DFT results

K4Np3VS8 [R-3m]
functional: r²SCAN+rVV10
N(EF): 0.20 per eV per atom

Ba1 Fe1 O8 P2 [C2/m]
functional: r²SCAN+U
N(EF): 0.24 per eV per atom